First-principles data

* C24H20BRb (I-42m), electrons: HSE06 + SOC highest power factor over relaxation time (300 K) 6.4 ×10¹⁰ W/(m K² s), highest power factor over relaxation time (600 K) 7.8 ×10¹⁰ W/(m K² s), highest power factor over relaxation time (900 K) 7.9 ×10¹⁰ W/(m K² s)
* AlVTe2O8 (P2_1/c): DFT-r2SCAN cohesive energy 4.93 eV per atom
* InAlO3 (Pnma): DFT-HSE06 theoretical band gap 4.13 eV
* InAsS3 (Cmc2_1), electrons in the conduction band: r²SCAN + SOC (remark: The undoped crystal's own electrons and holes change the coefficient by 10 μV/K or more up to 10¹⁸ per cm³ at 900 K, and the second set's often at heavier doping and lower temperature too. Those values hang on the gap, and on giving electrons and holes the same relaxation time. r2SCAN usually makes a gap too narrow. HSE06 gives these bands a gap of 1.48 eV) Seebeck coefficient at 600 K (doping 1e+18 per cm³) -553 μV/K, Seebeck coefficient at 600 K (doping 1e+19 per cm³) -356 μV/K, Seebeck coefficient at 600 K (doping 1e+20 per cm³) -176 μV/K, Seebeck coefficient at 600 K (doping 1e+21 per cm³) -68 μV/K
* phi-AgIn2 (I4/mcm): DFT-r2SCAN resistivity times mean free path along worst axis 10.1 ×10⁻¹⁶ Ω m²
* BaSrAuSb (F-43m): DFT-PBEsol elastic constant C44 17.20 GPa, Poisson's ratio (Hill average) 0.280, longitudinal speed of sound in a polycrystal 3.050 km/s, transverse speed of sound in a polycrystal 1.687 km/s, elastic Debye temperature 177.4 K
* BaSn2 (P-3m1): r²SCAN + SOC (remark: The undoped crystal's own electrons and holes change the coefficient by 10 μV/K or more up to 10¹⁹ per cm³ at 300 K, up to 10²⁰ at 600 K and up to 10²⁰ at 900 K, and the second set's often at heavier doping and lower temperature too. Those values, of which some even have their sign reversed, hang on the overlap, and on giving electrons and holes the same relaxation time. r2SCAN can close a real gap. HSE06 gives these bands no gap) undoped carriers of each sign (300 K) 1.3e+19 per cm³, undoped carriers of each sign (600 K) 3.8e+19 per cm³, undoped carriers of each sign (900 K) 7.6e+19 per cm³
* ruarsite (RuAsS) (P2_1/c): r²SCAN with independent particles and HSE06's gap, where absorption reaches 1 per μm (remark: by direct transitions alone, 0.45 eV above the indirect gap) photon energy at which absorption reaches 1 per μm 2.08 eV
* ScMoB4 (P6/mmm): DFT-r2SCAN states at the Fermi level 0.31 per eV per atom
* LaSbTe (P4/nmm): r²SCAN+rVV10 density 6.92 g/cm³, energy above competing phases -91 meV/atom, cohesive energy 4.67 eV/atom, states at Fermi level 0.23 per eV per atom
* Ho2Cu2O2SeS (P4mm): DFT-r2SCAN volume 15.5 Å³ per atom
* Nb3Si2 (P4/mbm): DFT-r2SCAN density of states within about 0.2 eV of the Fermi level 0.639 states/eV per atom
* TiVGe (P4/nmm): DFT-HSE06 lowest optical phonon at the zone centre (negative if imaginary) 131.4 cm⁻¹
* RbRuOsO6 (Imma), 189Os Mössbauer spectrum: DFT-r2SCAN isomer shift against a source of ¹⁸⁹Ir (Os) -1.09 mm/s
* CeEuNi2Sn4 (Amm2): DFT-r2SCAN electrons per atom (filled shells, Ce 5d) 2.2, band centre from the Fermi level (filled shells, Ce 5d) -2.30 eV, electrons per atom (filled shells, Ce 4f) 1.2, band centre from the Fermi level (filled shells, Ce 4f) -0.47 eV, electrons per atom (filled shells, Eu 5d) 1.8, band centre from the Fermi level (filled shells, Eu 5d) -2.88 eV
* C10H12N2Se4 (P-1): DD-r²SCANH theoretical smallest direct gap 4.447 eV